Simulation summary

formula, system, method, remark, result
melt-quenched amorphous La40O60, "Hf_{La}, mean across sites", HSE06, this method missed its lab check; a learned potential made the glass; only 2 of 5 sites gave a value, vertical trap level above the valence band edge for q = 0 → +1 2.65 eV; E_CBM − ε_vert(0→+1) 2.22 eV
amorphous HfAl2O5, "C on O's site, mean over sites", HSE06, this method missed its lab check; a learned potential made the glass, vertical trap level above the valence band edge for q = +2 → +1 4.53 eV; E_CBM − ε_vert(+2→+1) 1.25 eV; vertical trap level above the valence band edge for q = +1 → +2 1.02 eV; E_CBM − ε_vert(+1→+2) 4.71 eV; vertical trap level above the valence band edge for q = +1 → 0 4.72 eV; E_CBM − ε_vert(+1→0) 1.01 eV
amorphous Si2N2O, "interstitial Li, mean over sites", HSE06, this method missed its lab check in oxides; a learned potential made the glass; only 1 of 6 sites gave a value, vertical trap level above the valence band edge for q = 0 → +1 1.23 eV; E_CBM − ε_vert(0→+1) 3.01 eV
melt-quenched amorphous Ti33.33O66.67, "Ag_{Ti}, mean across sites", HSE06, this method missed its lab check; a learned potential made the glass, vertical trap level above the valence band edge for q = 0 → -1 2.92 eV; E_CBM − ε_vert(0→-1) 1.32 eV; vertical trap level above the valence band edge for q = -1 → 0 0.24 eV; E_CBM − ε_vert(-1→0) 4.01 eV; vertical trap level above the valence band edge for q = -1 → -2 3.10 eV; E_CBM − ε_vert(-1→-2) 1.13 eV
melt-quenched amorphous Si42.86N57.14 (at.%), "P_{N}, mean across sites", HSE06, this method missed its lab check in oxides; a learned potential made the glass, vertical trap level above the valence band edge for q = +1 → 0 1.81 eV; E_CBM − ε_vert(+1→0) 2.46 eV
melt-quenched amorphous Ga40O60, "Zr_{Ga}, mean across sites", HSE06, this method missed its lab check; a learned potential made the glass; only 1 of 6 sites gave a value, vertical trap level above the valence band edge for q = -1 → 0 1.51 eV; E_CBM − ε_vert(-1→0) 2.24 eV
melt-quenched amorphous Hf33.33O66.67, "C_{Hf}, mean across sites", HSE06, this method missed its lab check; a learned potential made the glass, vertical trap level above the valence band edge for q = -1 → 0 1.92 eV; E_CBM − ε_vert(-1→0) 3.70 eV; vertical trap level above the valence band edge for q = -2 → -1 0.96 eV; E_CBM − ε_vert(-2→-1) 4.67 eV
melt-quenched amorphous In40O60, "Ru_{In}, mean across sites", HSE06, this method missed its lab check; a learned potential made the glass, vertical trap level above the valence band edge for q = +3 → +2 1.63 eV; E_CBM − ε_vert(+3→+2) 0.49 eV; vertical trap level above the valence band edge for q = +1 → +2 0.64 eV; E_CBM − ε_vert(+1→+2) 1.48 eV; vertical trap level above the valence band edge for q = 0 → +1 1.62 eV; E_CBM − ε_vert(0→+1) 0.50 eV
melt-quenched amorphous La20Al20O60, "F_{i}, mean across sites", HSE06, this method missed its lab check; a learned potential made the glass; only 2 of 6 sites gave a value, vertical trap level above the valence band edge for q = 0 → -1 3.11 eV; E_CBM − ε_vert(0→-1) 2.24 eV
amorphous TeO2, "S on O's site, mean over sites", HSE06, this method missed its lab check; a learned potential made the glass; often inside a band, vertical trap level above the valence band edge for q = 0 → +1 0.00 eV; E_CBM − ε_vert(0→+1) 3.93 eV